formula, space group, method, result
RhNb2Ta3, P4/mmm, r2SCAN, ΔEf -0.2 eV atom⁻¹
In2BaO4, P2_1/m, r2SCAN, single-crystal elastic constant C44 28.9 GPa; single-crystal elastic constant C55 25.8 GPa; single-crystal elastic constant C66 52.1 GPa; single-crystal elastic constant C15 0.2 GPa; single-crystal elastic constant C25 -1.6 GPa; single-crystal elastic constant C35 0.8 GPa
GaCsAsH, P3m1, HSE06, calculated min. direct gap 1.74 eV; calculated band gap including spin-orbit coupling 1.64 eV
cubic Na (111)/orthorhombic TiGe2 (010) interface, -, r2SCAN+rVV10, work per unit area to separate the interface into two free surfaces 1.13 J/m²; shortest nearest-neighbour distance across the interface 2.81 Å; contact potential difference Φ(film) − Φ(substrate) -2.04 eV